rhombohedral GaYO3 (space group #161) by DFT (PBEsol) -> mean electronic relative permittivity 4.521, mean linear thermal expansion coefficient at 300 K 4.785 10⁻⁶/K, mean Grüneisen parameter at 300 K 0.655, heat capacity at constant pressure at 300 K 98.95 J/(mol K), entropy at 298.15 K 98.90 J/(mol K), long-wavelength refractive index (mean over directions) 2.126
tetragonal ordered Ba0.5Ca0.5WO4 (space group #82) by DFT (PBEsol) -> mean electronic relative permittivity 3.748, mean linear thermal expansion coefficient at 300 K 14.15 10⁻⁶/K, mean Grüneisen parameter at 300 K 1.343, heat capacity at constant pressure at 300 K 117.66 J/(mol K), entropy at 298.15 K 147.78 J/(mol K), long-wavelength refractive index (mean over directions) 1.936
cubic HgCa3F8 (space group #221) by DFT (PBEsol) -> mean electronic relative permittivity 2.606, mean linear thermal expansion coefficient at 300 K 19.33 10⁻⁶/K, mean Grüneisen parameter at 300 K 1.916, heat capacity at constant pressure at 300 K 276.4 J/(mol K), entropy at 298.15 K 311.0 J/(mol K), long-wavelength refractive index (mean over directions) 1.614
monoclinic ordered SiTe0.5S1.5 (space group #5) by DFT (PBEsol) -> mean electronic relative permittivity 6.383, mean linear thermal expansion coefficient at 300 K 10.02 10⁻⁶/K, mean Grüneisen parameter at 300 K 0.475, heat capacity at constant pressure at 300 K 63.99 J/(mol K), entropy at 298.15 K 84.90 J/(mol K), long-wavelength refractive index (mean over directions) 2.526
BaCa2C3N6 (space group C2/m) by DFT (PBEsol) -> mean electronic relative permittivity 3.458, mean linear thermal expansion coefficient at 300 K 7.206 10⁻⁶/K, mean Grüneisen parameter at 300 K 0.738, heat capacity at constant pressure at 300 K 210.2 J/(mol K), entropy at 298.15 K 246.6 J/(mol K), long-wavelength refractive index (mean over directions) 1.859